DFT results

YZn4Al4P8 (space group P-3m1) by PBEsol, quasi-harmonic to first order => direction-averaged linear CTE at 300 K from PBEsol 6.0 ppm/K, linear thermal expansivity α averaged from 300 K to 1000 K using the PBEsol functional 7.0 ppm/K, GGA-PBEsol mean Grüneisen coefficient at 300 K 0.80, PBEsol thermal pressure coefficient at 300 K 1.47 MPa/K
BaKOs4P4 (space group #65) by PBEsol, quasi-harmonic to first order => direction-averaged linear CTE at 300 K from PBEsol 10.4 ppm/K, linear thermal expansivity α averaged from 300 K to 1000 K using the PBEsol functional 11.0 ppm/K, GGA-PBEsol mean Grüneisen coefficient at 300 K 1.16
INi2Th2 (space group #194) by PBEsol, quasi-harmonic to first order => direction-averaged linear CTE at 300 K from PBEsol 9.9 ppm/K, linear thermal expansivity α averaged from 300 K to 1000 K using the PBEsol functional 9.6 ppm/K, GGA-PBEsol mean Grüneisen coefficient at 300 K 1.12, coefficient of linear thermal expansion parallel to the a axis at 300 K calculated with PBEsol 8.5 ppm/K, b-axis coefficient of thermal expansion αb at 300 K calculated with PBEsol 8.5 ppm/K, PBEsol linear thermal expansion coefficient along the c axis at 300 K 12.7 ppm/K
OTa (space group #221) by PBEsol, quasi-harmonic to first order => direction-averaged linear CTE at 300 K from PBEsol 5.1 ppm/K, linear thermal expansivity α averaged from 300 K to 1000 K using the PBEsol functional 6.1 ppm/K, GGA-PBEsol mean Grüneisen coefficient at 300 K 1.55